Simulation summary

orthorhombic TiZrN in Cmmm
functional: PBE
conventional cell volume (Z = 4): 171.2 Å³
volume per atom: 14.27 Å³

monoclinic AsSbSTe2 in C2/m
functional: PET-MAD-S 1.6 (machine-learned potential)
conventional cell volume: 585.7 Å³
number of formula units Z: 4

hexagonal InGaTi4 in P-6m2
functional: PET-MAD-S 1.6 (machine-learned potential)
unit-cell volume: 103.6 Å³
number of formula units Z: 1

trigonal Al2In4P3Sb3 in P3m1
functional: mBEEF
volume of the unit cell (Z = 1): 341.0 Å³
volume per atom: 28.42 Å³

tetragonal IrWO6 in P4/mmm
functional: PBEsol
unit cell volume (Z = 1): 107.7 Å³

rhombohedral Mg2Ba3K2H12 in R-3m
functional: r2SCAN
volume of the conventional unit cell (hexagonal axes): 926.8 Å³
number of atoms in the cell: 57

orthorhombic GaVO4 (gallium orthovanadate) in Cmcm
functional: r2SCAN
volume of the conventional unit cell (24 atoms): 274.9 Å³
volume per atom: 11.45 Å³

monoclinic Ni2Ce3Si4 in C2/m
functional: r2SCAN
cell volume V: 353.9 Å³
number of formula units Z: 2